Computed values

With GGA-PBEsol, we obtain for Sr₂Pd₂GeSi (P4mm) a cell volume (6 atoms) of 135.8 Å³.